DFT results

Cu3RhCo2Al6 in Cmmm
functional: DFT (PBEsol)
unit-cell volume (Z = 2): 298.4 Å³

MgO in Fm-3m
functional: DFT (LDA)
unit-cell volume: 73.39 Å³
number of atoms in the cell: 8

tetragonal PbZnS$_{2}$ in I-42d, no. 122
functional: PET-MAD-S 1.6 (machine-learned potential)
unit-cell volume: 376.1 Å³
number of formula units Z: 4

HfTiNb4O8N4 in C2/m
functional: hybrid DFT (HSE06)
unit-cell volume: 960.5 Å³
number of formula units Z: 4

rhombohedral Sn$_{2}$Te$_{3}$ in R-3m, no. 166
functional: rev-vdW-DF2
unit-cell volume (hexagonal axes, 15 atoms): 475.1 Å³

rhombohedral Na$_{4}$CeAc$_{3}$S$_{8}$ in R-3m, no. 166
functional: r2SCAN+rVV10
unit-cell volume (hexagonal axes): 1264 Å³
number of formula units Z: 3
volume per atom: 26.34 Å³

tetragonal MnPtNi$_{6}$ in P4/mmm, no. 123
functional: DFT (PBE)
unit-cell volume (Z = 1): 94.71 Å³

monoclinic Ca$_{5}$MnO$_{6}$ in C2/m, no. 12
functional: hybrid DFT (HSE06)
unit-cell volume: 318.7 Å³
number of formula units Z: 2

Ru2ZrAl in Fm-3m
functional: hybrid DFT (HSE06)
unit-cell volume: 242.1 Å³
number of atoms in the cell: 16

Cs4UO5 in I4
functional: r2SCAN+rVV10
unit-cell volume: 467.6 Å³
number of formula units Z: 2

hcp copper
functional: EAM (force field)
unit-cell volume (2 atoms): 23.56 Å³

monoclinic MgSn$_{4}$Se$_{5}$ in C2/m, no. 12
functional: DFT (PBEsol)
unit-cell volume: 507.6 Å³
number of formula units Z: 2

Rh6Cu3SnSi2 in Immm
functional: hybrid DFT (HSE06)
unit-cell volume (24 atoms): 313.9 Å³
volume per atom: 13.08 Å³

hexagonal Nb$_{4}$InGaC$_{2}$ in P-6m2, no. 187
functional: DFT (PBEsol)
unit-cell volume: 118.6 Å³
number of formula units Z: 1

monoclinic Sc$_{3}$Pd$_{4}$Ga$_{2}$ in C2/m, no. 12
functional: DFT (r2SCAN)
unit-cell volume (Z = 2): 314.8 Å³
volume per atom: 17.49 Å³

A15 Cr$_{3}$Ir
functional: optB88-vdW
unit-cell volume (Z = 2): 101.5 Å³